Calculated properties

At the DFT (r2SCAN) level, Pd2CaGe (Cmcm, no. 63) shows a reflectance at 450 nm of 48 %, a reflectance at 550 nm of 53 %, a reflectance at 633 nm of 58 % and a reflectance at 650 nm of 59 %.
According to DFT (r2SCAN), Sn (P63/mmc, no. 194) has a reflectance at 450 nm of 89 %, a reflectance at 550 nm of 88 %, a reflectance at 633 nm of 86 % and a reflectance at 650 nm of 86 %.
According to r2SCAN+rVV10, SnLa4PS2 (P2/m, no. 10) has a reflectance at 450 nm of 32 %, a reflectance at 550 nm of 29 %, a reflectance at 633 nm of 30 % and a reflectance at 650 nm of 30 %.
At the DFT (r2SCAN) level, Sn2GaMg9 (P4/mmm, no. 123) shows a reflectance at 450 nm of 75 %, a reflectance at 550 nm of 78 %, a reflectance at 633 nm of 75 % and a reflectance at 650 nm of 74 %.
According to DFT (r2SCAN), MnZr2Sc (I4/mmm, no. 139) has a reflectance at 450 nm of 56 %, a reflectance at 550 nm of 63 %, a reflectance at 633 nm of 60 % and a reflectance at 650 nm of 60 %.
According to DFT (r2SCAN), AlGaCa3 (Cmcm, no. 63) has a reflectance at 450 nm of 50 %, a reflectance at 550 nm of 62 %, a reflectance at 633 nm of 65 % and a reflectance at 650 nm of 64 %.
According to DFT (r2SCAN), Be2Co (Cmcm, no. 63) has a reflectance at 450 nm of 50 %, a reflectance at 550 nm of 52 %, a reflectance at 633 nm of 51 % and a reflectance at 650 nm of 50 %.
At the r2SCAN+rVV10 level, BiSnHf (P4/nmm, no. 129) shows a reflectance at 450 nm of 51 %, a reflectance at 550 nm of 49 %, a reflectance at 633 nm of 49 % and a reflectance at 650 nm of 49 %.
At the DFT (r2SCAN) level, AgPd4Sc3 (R-3m, no. 166) shows a reflectance at 450 nm of 31 %, a reflectance at 550 nm of 36 %, a reflectance at 633 nm of 43 % and a reflectance at 650 nm of 47 %.
At the DFT (r2SCAN) level, Pd5Pt3 (R-3m) shows a reflectance at 450 nm of 70 %, a reflectance at 550 nm of 74 %, a reflectance at 633 nm of 77 % and a reflectance at 650 nm of 78 %.
At the DFT (r2SCAN) level, CuPtTa2 (Pmm2, no. 25) shows a reflectance at 450 nm of 53 %, a reflectance at 550 nm of 50 %, a reflectance at 633 nm of 50 % and a reflectance at 650 nm of 50 %.
According to DFT (r2SCAN), Sc3O2N (Immm) has a reflectance at 450 nm of 55 %, a reflectance at 550 nm of 81 %, a reflectance at 633 nm of 87 % and a reflectance at 650 nm of 87 %.